PET-MAD-S 1.6 (machine-learned potential) gives CaSiZn (C2/m) a volume of the conventional unit cell (Z = 4) of 236.2 Å³.

r2SCAN predicts that Mg3H(BH4)5 (Cc) has a volume of the conventional unit cell (Z = 4) of 1212 Å³ and a volume per atom of 10.45 Å³.

HSE06+D3 gives CaMn2P2 (P-3m1) a volume of the conventional unit cell (5 atoms) of 96.70 Å³.

r2SCAN gives scandium(III) telluride (Sc2Te3) (R-3) a volume of the conventional unit cell (hexagonal axes) of 917.5 Å³ and a number of atoms in the cell of 30.